Computed values

formula	symmetry	theory	result
orthorhombic LaScO3	Pnma	optB88-vdW	cell volume (20 atoms) 267.8 Å³; volume per atom 13.39 Å³
K3TaSe3Te	No. 36	r2SCAN	cell volume (32 atoms) 1108 Å³
CdMgPtSb	No. 216	LDA	cell volume (16 atoms) 303.3 Å³
W2CrO9	No. 164	MACE-MPA-0 (machine-learned potential)	cell volume 166.5 Å³; number of atoms in the cell 12
fluorite-type PtAl2	Fm-3m	SevenNet-l3i5 (machine-learned potential)	cell volume 210.2 Å³; number of atoms in the cell 12
InGaAl2P4	No. 160	PBE+D3	cell volume (hexagonal axes) 531.1 Å³; number of formula units Z 3
Sc4RhAgGa2	No. 166	r2SCAN	cell volume (hexagonal axes) 444.2 Å³; number of formula units Z 3
Li4Pd3As	No. 139	r2SCAN	cell volume 221.3 Å³; number of atoms in the cell 16
Ni2Zn3Si	No. 227	PBE	cell volume 1237 Å³; number of atoms in the cell 96; volume per atom 12.89 Å³
RuWO5	No. 38	CHGNet 0.3.0 (machine-learned potential)	cell volume 189.4 Å³; number of formula units Z 2
LiTaB3	No. 191	r2SCAN	cell volume 104.8 Å³; number of formula units Z 2; volume per atom 10.48 Å³
rock salt tin selenide	-	PET-OMat-S (machine-learned potential)	cell volume (Z = 4) 222.2 Å³; volume per atom 27.77 Å³
BAl4As4Sb	No. 119	r2SCAN	cell volume (Z = 2) 443.6 Å³
TiPtPdAu	No. 119	PBEsol	cell volume 121.5 Å³; number of atoms in the cell 8
NiPtO2	Pmna	r²SCAN+U	cell volume (8 atoms) 95.52 Å³
ScAlN2	I41/amd	optPBE-vdW	cell volume 163.1 Å³; number of atoms in the cell 16
Cs5CuO2Te	P4/mmm	r2SCAN	cell volume (9 atoms) 340.2 Å³
PdNi3Au3In3	No. 156	r2SCAN	cell volume (Z = 1) 172.7 Å³
Mn2IrRh2PtAl2	P-4m2	r2SCAN	cell volume (Z = 1) 110.7 Å³
Sr2ZrPbO6	No. 38	r²SCAN+rVV10	cell volume (20 atoms) 292.1 Å³
PbTi3O7	No. 11	r²SCAN+rVV10	cell volume 265.1 Å³; number of formula units Z 2; volume per atom 12.05 Å³
NaLiCdO2	P3m1	vdW-DF-cx	cell volume 64.02 Å³; number of atoms in the cell 5
CuAgCr2Ti2S8	No. 44	PBEsol	cell volume (28 atoms) 491.7 Å³
Rb2CoPdF6	No. 225	r²SCAN+U	cell volume 597.6 Å³; number of formula units Z 4
lanthanum tantalum oxynitride	No. 69	r²SCAN+rVV10	cell volume 521.6 Å³; number of formula units Z 8; volume per atom 13.04 Å³
Nd3Ni2Al5	No. 71	r2SCAN	cell volume 430.0 Å³; number of formula units Z 2
Nb3VCo2Si4	C2	r2SCAN	cell volume 273.1 Å³; number of atoms in the cell 20
Ta4AuC2P	No. 187	PBEsol	cell volume 111.1 Å³; number of atoms in the cell 8
C4H6N10	No. 14	rVV10	cell volume (Z = 2) 361.0 Å³
Hf3Co3GeSi2	No. 189	PBE	cell volume 133.4 Å³; number of atoms in the cell 9; volume per atom 14.82 Å³
ordered Si1.5Ge0.5Pb	No. 22	PBE	cell volume (24 atoms) 539.4 Å³; volume per atom 22.48 Å³
zavaritskite (bismuth oxyfluoride)	No. 129	r2SCAN	cell volume 87.00 Å³; number of atoms in the cell 6